{"formula": "orthorhombic BaCaMgSbAs", "sg": "Cmc21, orthorhombic", "xc": "r2SCAN+rVV10", "spontaneous polarization [μC cm⁻²]": 21.1, "upper bound on the polarization switching barrier [meV/atom]": 50.0, "upper bound on the polar well depth [meV/atom]": 50.0, "upper bound on the theoretical polarization switching field [MV/cm]": 19.9, "energy of the nonpolar reference structure relative to the polar phase [meV/atom]": 50.0}
{"formula": "orthorhombic YFeO3", "sg": "Pnma, orthorhombic", "xc": "r2SCAN+U, at 0 K, by one route", "spontaneous polarization [μC cm⁻²]": 0}